Computed values

WNi9Sn2 (P4/mmm), Cd substituting for Sn, 1 in 8 by DFT-HSE06 -> substitution energy 0.67 eV
trigonal scandium zirconium tin nitride Sc3ZrSn2N2 (P3m1), Zr-site Nb (Nb_Zr), 1-in-4 replacement by DFT-r2SCAN -> substitution energy 1.11 eV